Calculated properties

formula & symmetry & system & method & remark & result \\
\hline
FrK₂ScP₂O₈ & P-3m1, No. 164 & - & DFT (r2SCAN) & - & energy above hull (E_hull) 0.0 meV/atom; D_calc 4.24 g/cm^3; DFT+SOC formation energy -2.771 eV/atom \\
Ga₂GeO₅ & Cmcm, No. 63 & evaluated at temperature T = 300 K & DFT (r2SCAN) & - & lattice component of thermal conductivity (κl) 4.4 W m⁻¹ K⁻¹; κL (isotopically pure) 4.4 W m⁻¹ K⁻¹; lattice thermal conductivity at a grain size of 100 nm 3.3 W m⁻¹ K⁻¹; lattice heat diffusivity 1.5 mm²/s; CV/V 2.82 MJ/(m³ K); mode-heat-capacity-weighted average anharmonic linewidth as a percentage of frequency 5.8 \\
Zn₂Ir₂CoFeTa₂ & P-4m2, No. 115 & - & DFT (r2SCAN) & - & plasma energy 2.99 eV; root-mean-square Fermi velocity 3.45 ×10⁵ m/s; resistivity–mean free path product (ρλ) 20.5 ×10⁻¹⁶ Ω m²; minimum plasma energy ħω_p 2.84 eV; maximum Drude plasma frequency 3.07 eV; product of resistivity and electron mean free path along the most favourable axis 19.7 ×10⁻¹⁶ Ω m² \\
CaSb2S4 & C2 & - & r2SCAN+rVV10 & - & formation enthalpy -0.87 eV/atom \\
Cu₃Ru₂ & R-3m, No. 166 & - & r2SCAN+rVV10 & - & density of electronic states g(E) within roughly 0.2 eV on either side of the Fermi level 0.750 states/eV per atom \\
SnBS₃ & P2₁/c, No. 14 & 119Sn Mössbauer spectrum & r2SCAN+rVV10 & - & Sn IS vs. CaSnO₃ or SnO₂ 3.62 mm/s; Mössbauer quadrupole splitting of tin 0.87 mm/s; EFG tensor eigenvalue Vzz for Sn -9.71 ×10²¹ V/m²; asymmetry parameter of the electric field gradient at Sn 0.70 \\
Rb₂S₂ & P-62m, No. 189 & - & hybrid DFT (HSE06) & - & computed bandgap 2.68 eV \\
Bi₂La₄AsTe & P2/m, No. 10 & - & r2SCAN+rVV10 & - & nearest-neighbour bond length d(La–As) 3.14 angstrom; nearest-neighbour bond length d(La–Bi) 3.22 angstrom; nearest-neighbour bond length d(La–Te) 3.25 angstrom \\
rock-salt MnN & Fm-3m & (210) surface, ending in half a plane of MnN over MnN & DFT (r2SCAN) & - & surface energy 1.49 J m-2 \\
Ir₃Ti₄ & P-1, No. 2 & - & DFT (r2SCAN) & - & D_calc 12.20 g/cm^3; decomposition energy ΔEd (compound minus competing phases) 22 meV/atom; energy of cohesion 6.59 eV/atom; DOS at EF 0.54 per eV per atom \\
AsFBr₂ & Cm, No. 8 & - & rev-vdW-DF2 & doubtful & me* 0.70 m_e \\
TaSe₂ & Fmm2, No. 42 & - & hybrid DFT (HSE06) & - & computed min. direct gap 0.59 eV \\
MoMg₃N₄ & C2, No. 5 & (11-1) slab & DFT (r2SCAN) & - & surface energy 1.50 J m-2 \\
NaGeSbTe₃ & P3m1, No. 156 & - & r2SCAN+rVV10 & - & computed bandgap 0.95 eV \\
Y₄GeN₃ & P6₃/mmc, No. 194 & - & DFT (r2SCAN) & - & volume 16.9 A^3/atom \\
MgSnP₂O₈ & C2/m, No. 12 & - & DFT (r2SCAN) & - & C46 10.2 GPa \\
SrAg3As2 & C2/m & - & DFT (r2SCAN) & - & volume-normalised absorption cross-section of a small spherical particle in water over 400–700 nm 11 μm²/μm³; volume-normalised absorption cross-section of a small spherical particle in water over 700–1350 nm 4.8 μm²/μm³ \\
Sn₄SSeTe₂ & R3m, No. 160 & with the lattice vectors of Pb₄SSeTe₂ & MACE-MPA-0 (machine-learned potential) & - & softest optical mode frequency at q = 0 (negative if unstable) 27.50 cm^-1 \\
AlBO₃ & P-3m1, No. 164 & - & DFT (r2SCAN) & - & D_calc 3.36 g/cm^3; decomposition energy ΔEd (compound minus competing phases) 274 meV/atom; energy of cohesion 6.33 eV/atom \\
Hg₄Rb₃F₁₂ & Im-3, No. 204 & - & DFT (r2SCAN) & - & EFG tensor eigenvalue Vzz for Rb -2.70 ×10²¹ V/m²; asymmetry parameter of the electric field gradient at Rb 0.61; Rb NQCC (absolute value) 8.71 MHz; maximum rubidium nuclear quadrupole resonance (NQR) frequency 4.61 MHz; EFG tensor eigenvalue Vzz for F 15.0 ×10²¹ V/m²; asymmetry parameter of the electric field gradient at F 0.04 \\
AlCo₄Y & P-6m2, No. 187 & - & DFT (r2SCAN) & - & number of electrons in occupied 4d states per Y atom 2.3; centre of gravity of the occupied Y 4d states with respect to the Fermi energy -2.56 eV; number of electrons in occupied 3d states per Co atom 7.8; centre of gravity of the occupied Co 3d states with respect to the Fermi energy -2.54 eV; number of electrons in occupied 3p states per Al atom 2.5; centre of gravity of the occupied Al 3p states with respect to the Fermi energy -3.34 eV \\
FeMnV & P3m1, No. 156 & - & DFT (r2SCAN) & - & spectral reflectance R(λ) at 450 nm 54 %; spectral reflectance R(λ) at 550 nm 53 %; spectral reflectance R(λ) at 633 nm 57 %; spectral reflectance R(λ) at 650 nm 58 % \\
Fe₂GeO₅ & Cmcm, No. 63 & - & r2SCAN+U & - & EFG tensor eigenvalue Vzz for Fe 4.66 ×10²¹ V/m²; asymmetry parameter of the electric field gradient at Fe 0.51; EFG tensor eigenvalue Vzz for Ge 5.98 ×10²¹ V/m²; asymmetry parameter of the electric field gradient at Ge 0.35; Ge NQCC (absolute value) 28.3 MHz; maximum germanium nuclear quadrupole resonance (NQR) frequency 4.67 MHz \\
Yb₄As₂O & I4/mmm, No. 139 & - & DFT (r2SCAN) & - & Pugh's ductility index (B/G) 1.50; P-wave velocity VP 3.76 km s⁻¹; transverse speed of sound 2.23 km s⁻¹; Debye velocity 2.47 km s⁻¹; Debye temperature (ΘD) 263 K; minimum lattice thermal conductivity 0.58 W m⁻¹ K⁻¹ \\